Computed values

SCAN+rVV10 predicts that tetragonal Nb₈Hf [I4/mmm, No. 139] has a conventional cell volume of 326.2 Å³, a number of formula units Z of 2 and a volume per atom of 18.12 Å³.
r²SCAN+rVV10 predicts that Zr2AlSb2 [P-4c2] has a cell volume of 498.4 Å³ and a number of formula units Z of 4.
PBEsol gives monoclinic NiVO₄ [P2/c, No. 13] a cell volume V (12 atoms) of 109.1 Å³.
r2SCAN gives rhombohedral Sc₄Ru₂ZnSn [R3̄m, No. 166] a volume of the unit cell (hexagonal axes, Z = 3) of 434.9 Å³.